First-principles data

| Crystal | Space group | Functional | Remark | Result |
|---|---|---|---|---|
| Ga<sub>4</sub>AlP<sub>3</sub>Sb<sub>2</sub> | Cm | DFT (LDA) | - | unit cell volume 457.9 Å³; number of atoms in the cell 20 |
| Ca<sub>4</sub>Ir<sub>4</sub>Ga<sub>2</sub>SiGe | I4mm | MACE-MPA-0 (machine-learned potential) | - | unit cell volume 500.0 Å³; number of atoms in the cell 24 |
| CaLaNb<sub>2</sub>O<sub>6</sub> | R32 | hybrid DFT (HSE06) | - | unit cell volume (hexagonal axes, Z = 3) 380.1 Å³ |
| HfSn2O6 | P-31m | DFT (r2SCAN) | - | unit cell volume (9 atoms) 108.8 Å³ |
| MgZr<sub>4</sub>N<sub>5</sub> | I4/m | MACE-MPA-0 (machine-learned potential) | - | unit cell volume 237.8 Å³; number of atoms in the cell 20 |
| Tl<sub>3</sub>SbS<sub>3</sub> | R3m | hybrid DFT (HSE06) | - | unit cell volume (hexagonal axes, Z = 3) 632.5 Å³ |
| Ba<sub>4</sub>SbAs | Cmcm | SevenNet-l3i5 (machine-learned potential) | - | unit cell volume 1013 Å³; number of atoms in the cell 24 |
| HfNb<sub>2</sub>Ga<sub>2</sub> | P4/mbm | DFT (r2SCAN) | - | unit cell volume (Z = 2) 174.1 Å³ |
| K<sub>2</sub>Ni<sub>4</sub>TeSe<sub>3</sub> | Amm2 | hybrid DFT (HSE06) | - | unit cell volume 427.3 Å³; number of formula units Z 2 |
| NbCoNiSi<sub>2</sub> | I-4m2 | DFT-PBEsol | - | unit cell volume 125.6 Å³; number of atoms in the cell 10 |
| In<sub>3</sub>AlN<sub>2</sub>SbP | Cm | DFT (r2SCAN) | - | unit cell volume (Z = 2) 331.6 Å³ |
| SnGeSi<sub>8</sub>C<sub>2</sub> | Cm | r2SCAN+SOC | doubtful: it relaxed to a cell whose proportions differ from the given one's by over 8% | unit cell volume 438.9 Å³; number of atoms in the cell 24 |